First-principles data

Formula; Symmetry; System; Method; Result
hexagonal Co5Al; P-62m, hexagonal; +2% (0001) biaxial strain, out-of-plane dimension fixed; PBEsol+DMFT; electronic specific heat coefficient 67.62 mJ/(mol K²)
orthorhombic ScRh2Ge; Cmcm, orthorhombic; -; r²SCAN; "ΔE_hull 58 meV atom⁻¹; cohesive energy (E_coh) 5.57 eV atom⁻¹; D(EF) 0.45 per eV per atom; bare Sommerfeld coefficient 4.24 mJ/(mol K²); density 8.66 g/cm3"
MnZn2InN; P4/mmm; on the lattice of MnCo2InN; PBEsol+DMFT; electronic specific heat coefficient 33.235 mJ/(mol K²)
monoclinic NiRu3As8; P2/m, monoclinic; -; r²SCAN; "ΔE_hull 28 meV atom⁻¹; cohesive energy (E_coh) 4.26 eV atom⁻¹; D(EF) 0.38 per eV per atom; bare Sommerfeld coefficient 10.7 mJ/(mol K²); density 7.97 g/cm3"
monoclinic PdSiTe4; C2/m, monoclinic; -; r2SCAN+rVV10; "ΔE_hull 34 meV atom⁻¹; cohesive energy (E_coh) 3.39 eV atom⁻¹; D(EF) 0.16 per eV per atom; bare Sommerfeld coefficient 2.22 mJ/(mol K²); density 6.82 g/cm3; ΔHf (incl. SOC) -0.180 eV atom⁻¹"
orthorhombic Mg5Au2Ge; Pbam, orthorhombic; -; r²SCAN; "ΔE_hull 77 meV atom⁻¹; cohesive energy (E_coh) 2.81 eV atom⁻¹; D(EF) 0.28 per eV per atom; bare Sommerfeld coefficient 5.28 mJ/(mol K²); density 6.32 g/cm3; ΔHf (incl. SOC) -0.408 eV atom⁻¹"
La6Co13In; I4/mcm; -; r²SCAN; "ΔE_hull 18 meV atom⁻¹; cohesive energy (E_coh) 4.46 eV atom⁻¹; D(EF) 0.68 per eV per atom; bare Sommerfeld coefficient 32.2 mJ/(mol K²); density 7.46 g/cm3"
orthorhombic Tb2Nb3Ge4; Pnma, orthorhombic; -; r²SCAN; "ΔE_hull 0.0 meV atom⁻¹; D(EF) 0.32 per eV per atom; bare Sommerfeld coefficient 6.84 mJ/(mol K²); density 8.65 g/cm3"